First-principles data

[derived from r²SCAN and from the RPA on formation and cohesion (on r²SCAN's orbitals)] zirconium platinum carbide Zr5Pt3C [P6_3/mcm]: discrepancy in energy of formation between the random-phase approximation and the exchange-correlation functional = 0.06 eV/atom